First-principles data

[DFT-r2SCAN] intermetallic Nb2NiRh (I4/mmm): hyperbolic spectral bandwidth Δ(ħω) = 0.00 eV, avg. Im ε_inter for λ from 800 to 2500 nm = 46